{"compound": "Na2Sr4Zn5Si5", "space_group": "R3m", "method": "r2SCAN+rVV10", "formation energy per atom [eV/atom]": -0.41}
{"compound": "Zn2Cd2S3Se", "space_group": "P4/mmm", "method": "PBEsol", "formation energy per atom [eV/atom]": -0.46}
{"compound": "NpS₄Cl₄", "space_group": "C2/m", "method": "r2SCAN+rVV10", "formation energy per atom [eV/atom]": -1.15}
{"compound": "In₆NSb₅", "space_group": "Pmmm", "method": "HSE06", "remark": "doubtful: it includes the strain energy of another functional's geometry", "formation energy per atom [eV/atom]": 0.35}
{"compound": "Sc₅O", "space_group": "C2/c", "method": "r2SCAN", "formation energy per atom [eV/atom]": -0.98}
{"compound": "La₄NiGa", "space_group": "P2₁/m", "method": "r2SCAN", "formation energy per atom [eV/atom]": -0.31}
{"compound": "Na₂Zn₃(SeO₃)₄", "space_group": "C2/c", "method": "r2SCAN+rVV10", "formation energy per atom [eV/atom]": -1.34}
{"compound": "Rb₂VBr₂I₄", "space_group": "I4/mmm", "method": "PBEsol", "formation energy per atom [eV/atom]": -1.18}
{"compound": "Zn3Mn3Se2Te4", "space_group": "P3m1", "method": "vdW-DF", "remark": "doubtful: it includes the strain energy of another functional's geometry", "formation energy per atom [eV/atom]": -0.32}
{"compound": "La₂WC₂", "space_group": "P4₂/mnm", "method": "r2SCAN", "formation energy per atom [eV/atom]": -0.27}
{"compound": "Ba2CaIn2As4", "space_group": "C2/m", "method": "r2SCAN+rVV10", "formation energy per atom [eV/atom]": -1.06}
{"compound": "Sr2Cd2As3", "space_group": "C2/m", "method": "SevenNet-l3i5 (machine-learned potential)", "formation energy per atom [eV/atom]": -0.77}